| Compound | Space group | Method | Indirect (phonon-assisted) absorption coefficient 0.2 eV above the bandgap at 10 K [per cm] | Phonon-assisted optical absorption coefficient just above the band gap [per cm] |
|---|---|---|---|---|
| PdTe₂Cl₆ | P1̄ | perturbation theory for phonon-assisted absorption (PBEsol, moved to HSE06's band edges) | 333.2 | 1540.5 |